r2SCAN+U predicts that Ca2Co3O8 [P-1] has a minimum cobalt–oxygen bond distance d_min of 1.79 Å and a minimum calcium–oxygen bond distance d_min of 2.26 Å.
PBEsol + SOC gives Ca1 La1 Pt1 Zn1 [Amm2] an electron–phonon mass-enhancement parameter λ of 0.57, a share of the total EPC constant due to the three lowest-frequency phonon branches of 56 %, a superconducting transition temperature of 1.1 K, a superconducting critical temperature T_c (anisotropic calculation) of 1.8 K, a Tc (McMillan) of 1.3 K and a T_c^AD of 1.3 K.
HSE06 + SOC predicts that electrons as charge carriers in Mg3 N1 P1 [P4/mbm] has a maximum power factor divided by relaxation time at 300 K with a Seebeck coefficient magnitude of at least 100 μV/K of 6.0 ×10¹⁰ W/(m K² s), a maximum power factor divided by relaxation time at 600 K with a Seebeck coefficient magnitude of at least 100 μV/K of 24 ×10¹⁰ W/(m K² s) and a maximum power factor divided by relaxation time at 900 K with a Seebeck coefficient magnitude of at least 100 μV/K of 53 ×10¹⁰ W/(m K² s).
r2SCAN meta-GGA gives Bi1 Pd1 Rh1 Sc1 [F-43m] a number of electrons in occupied 6s states per Bi atom of 1.7, a bismuth 6s band centre (filled states only, Fermi level at zero) of -11.89 eV, a number of electrons in occupied 6p states per Bi atom of 3.4 and a bismuth 6p band centre (filled states only, Fermi level at zero) of -4.14 eV.
r2SCAN with HSE06 band edges gives interstitial O in brannerite-type CdV2O6 [C2/m] a N_unpaired (q = +4) of 0.00, a N_unpaired (q = +3) of 1, a N_unpaired (q = +2) of 0.00, a N_unpaired (q = +1) of 1, a N_unpaired (q = 0) of 0.00 and a N_unpaired (q = -2) of 0.00.
r2SCAN+U shifted to the HSE06 gap predicts that Cu2FeSbO6 [P1] has a direct-transition absorption onset at α = 1 × 10⁴ cm⁻¹ of 3.13 eV, a theoretical absorption onset relative to the band gap of 0.11 eV, a direct-transition absorption onset at α = 10 × 10⁴ cm⁻¹ of 3.14 eV, an α at 589 nm (direct transitions only) of 0.00 per μm and an ideal solar cell efficiency for a 0.5 μm thick absorber with direct absorption only of 3.1 %.
r2SCAN meta-GGA predicts that Ga1 In2 N4 Y1 [Pm] has a min. optical phonon freq. at Γ (imag. as negative) of 85.44 cm-1.
r2SCAN+U gives MnV3Sb2(PO4)6 [P1] a number of electrons in occupied 3d states per Mn atom of 5.2, an occupied Mn 3d band centre relative to the VBM of -2.27 eV, a number of electrons in occupied 3d states per V atom of 3.0, an occupied V 3d band centre relative to the VBM of -3.00 eV, a number of electrons in occupied 5s states per Sb atom of 1.7 and an occupied Sb 5s band centre relative to the VBM of -7.75 eV.
r2SCAN+rVV10 gives Bi2 Sb1 Se1 Y4 [P2/m] a formation energy from the elements of -1.43 eV/atom.
r2SCAN meta-GGA predicts that As2 Ca1 Na2 Zn1 [Pmc21] has a Zn NQCC (absolute value) of 9.13 MHz and a highest pure quadrupole resonance frequency of zinc of 2.47 MHz.
r2SCAN meta-GGA gives Cr1 Ir2 Zn2 [I4/mmm] an electronic density of states N(E_F) with SO coupling of 0.31 per eV per atom and an E_coh with spin-orbit coupling of 4.07 eV/atom.
r2SCAN meta-GGA predicts that Rh1 Sc2 Y1 [Immm] has a number of electrons in occupied 4d states per Y atom of 2.1, an yttrium 4d band centre (filled states only, Fermi level at zero) of -1.71 eV, a number of electrons in occupied 3d states per Sc atom of 1.8, a scandium 3d band centre (filled states only, Fermi level at zero) of -1.33 eV, a number of electrons in occupied 4d states per Rh atom of 8.4 and a rhodium 4d band centre (filled states only, Fermi level at zero) of -2.77 eV.
r2SCAN+rVV10 gives amorphous ZrHfGeOx (Zr:Hf:Ge = 41:37:22) (remark: a learned potential made the glass) an average Z*(Ge) of 3.76 e, an average Z*(Hf) of 4.95 e, an average Z*(O) of -2.37 e and an average Z*(Zr) of 5.13 e.
r2SCAN+U gives the (021) Cu2 Ni1 O4 surface [C2/c] (outermost layer a half layer of O, subsurface a half layer of Cu, a half layer of O and O) an outward relaxation of surface O atoms relative to the slab center of -0.08 Å.
r2SCAN+rVV10 predicts that Nb1 P2 Se6 [P1] has an E above hull of 41 meV/atom, a cohesive energy per atom of 3.70 eV/atom and a density ρ of 4.52 g/cm³.
r2SCAN+SOC predicts that the (10-10) Ca3 Ge2 In3 Ir1 surface [P-62m] (19.0 Å thin film) has a work function of 3.17 eV.
r2SCAN + SOC predicts that Ni15 Pt1 Zn4 [P4/mmm] has a spin magnetization of 0.42 T.
r2SCAN meta-GGA predicts that Ag2 Cu1 Zn1 [P4mm] has an average QTAIM charge of Cu of -0.04 e, an average QTAIM charge of Ag of -0.10 e and an average QTAIM charge of Zn of 0.23 e.
r2SCAN with HSE06 band edges gives a Cr substitutional on Zn in Cu2 Ge1 S2 Se2 Zn1 [Pmn21] (at the defect's most favorable μ limit) (remark: further charges may be stable) an energy of formation for net charge +2 with the electron chemical potential at the VBM of 1.17 eV, an energy of formation for net charge +1 with the electron chemical potential at the VBM of 0.57 eV, an energy of formation for net charge 0 with the electron chemical potential at the VBM of 1.17 eV, an energy of formation for net charge -1 with the electron chemical potential at the VBM of 2.42 eV and an energy of formation for net charge -2 with the electron chemical potential at the VBM of 4.53 eV.
PET-OMat-S (machine-learned potential) predicts that S2 Si1 Te3 Y6 [C2/m] has a V/N of 25.8 A^3/atom.
r2SCAN+U+rVV10 predicts that Cl5 Cs1 In2 Mn1 [I4/mcm] has an E above hull of 53 meV/atom and a density ρ of 3.76 g/cm³.
r2SCAN shifted to the HSE06 gap gives La2 N4 Sn1 Sr1 [Cmcm] a long-wavelength refractive index of 2.56, an optical permittivity ε_opt of 6.53, a RI at 589 nm of 2.86, a double refraction at long wavelengths of 0.087, a Δn(589 nm) of 0.128 and a direct-transition absorption onset at α = 1 × 10⁴ cm⁻¹ of 2.18 eV.
r2SCAN meta-GGA gives Ga1 In12 Mg7 [R-3] a minimum magnesium–indium bond distance d_min of 2.94 Å and a minimum magnesium–gallium bond distance d_min of 2.96 Å.
r2SCAN + SOC predicts that holes in Ag5BiSe4 [Immm] (remark: The undoped crystal's own electrons and holes change the coefficient by 10 μV/K or more up to 10¹⁹ per cm³ at 300 K, up to 10²⁰ at 600 K and up to 10²⁰ at 900 K, and the second set's often at heavier doping and lower temperature too. Those values, of which some even have their sign reversed, hang on the gap, and on giving electrons and holes the same relaxation time. r2SCAN usually makes a gap too narrow. HSE06 gives these bands a gap of 0.43 eV) has a Seebeck coefficient (1e+18 cm⁻³ doping, 300 K) of 7 μV K⁻¹, a Seebeck coefficient (1e+19 cm⁻³ doping, 300 K) of 161 μV K⁻¹, a Seebeck coefficient (1e+20 cm⁻³ doping, 300 K) of 156 μV K⁻¹ and a Seebeck coefficient (1e+21 cm⁻³ doping, 300 K) of 32 μV K⁻¹.
r2SCAN meta-GGA predicts that Ba3 Bi2 O6 [P-1] has a 11 component of the elastic stiffness tensor in Voigt notation of 69.2 GPa, a 12 component of the elastic stiffness tensor in Voigt notation of 17.3 GPa, a 13 component of the elastic stiffness tensor in Voigt notation of 28.6 GPa, a 22 component of the elastic stiffness tensor in Voigt notation of 69.1 GPa, a 23 component of the elastic stiffness tensor in Voigt notation of 35.0 GPa and a 33 component of the elastic stiffness tensor in Voigt notation of 50.8 GPa.
r2SCAN meta-GGA gives Cu2SbTe [P-6m2] a Sb NQCC (absolute value) of 77.7 MHz, a highest pure quadrupole resonance frequency of antimony of 23.3 MHz, an EFG tensor eigenvalue V_zz for Te of 4.79 ×10²¹ V/m² and a quadrupole asymmetry parameter for tellurium of 0.00.
QSGW gives antiperovskite Ca3SnO [Pm-3m] a theoretical VBM–CBM gap of 0.79 eV.
r2SCAN+rVV10 with HSE06 band edges predicts that hexagonal perovskite Ba5Ta4O15 (0001) deposited on SiO2 (101) [P41212] has a valence band offset E_v(Ba5Ta4O15) − E_v(SiO2) of 3.71 eV and a conduction band offset E_c(Ba5Ta4O15) − E_c(SiO2) of 0.504 eV.
r2SCAN meta-GGA gives Sc3 Si3 V2 [P63/mcm] an electron population outside the atomic regions per formula unit of 0.38.
r2SCAN meta-GGA gives Mg1 Sn4 Sr2 Zn3 [P-4m2] an EFG tensor eigenvalue V_zz for Sr of 2.07 ×10²¹ V/m², a quadrupole asymmetry parameter for strontium of 0.39, a Sr NQCC (absolute value) of 15.3 MHz, a highest pure quadrupole resonance frequency of strontium of 2.52 MHz, an EFG tensor eigenvalue V_zz for Mg of -0.86 ×10²¹ V/m² and a quadrupole asymmetry parameter for magnesium of 0.00.
r2SCAN meta-GGA predicts that Cd1 Hg1 Mg1 Te4 Zn1 [Pmm2] has a polycrystalline transverse sound velocity of 1.665 km s⁻¹ and a θ_D^el of 173.2 K.
r2SCAN meta-GGA predicts that Rh2 Sb1 Te3 [Pm] has a resistivity × MFP, worst axis of 29.2 ×10⁻¹⁶ Ω m².